Calculated properties

DFT (r2SCAN) gives Na5EuTaP4 (Cc) a cell volume (Z = 4) of 1080 Å³ and a volume per atom of 24.54 Å³.
DFT (PBEsol) gives Eu3Sb4S9 (Pnma) a cell volume of 1476 Å³ and a number of formula units Z of 4.
r2SCAN+rVV10 predicts that LiGaSn2O6 (Pnn2) has a cell volume of 219.8 Å³ and a number of formula units Z of 2.
MACE-MPA-0 (machine-learned potential) gives WMo3 (P2/m) a cell volume (4 atoms) of 63.05 Å³ and a volume per atom of 15.76 Å³.
vdW-DF-cx gives 3R-TaS2 a cell volume (hexagonal axes) of 168.7 Å³ and a number of formula units Z of 3.
r2SCAN+rVV10 predicts that Ag2CuAl6 (Immm) has a cell volume (Z = 2) of 313.1 Å³.
hybrid DFT (HSE06) gives SrAlGeH (P3m1) a cell volume of 77.48 Å³ and a number of formula units Z of 1.
DFT (r2SCAN) predicts that WMn3B4 (Pm) has a cell volume of 72.48 Å³ and a number of atoms in the cell of 8.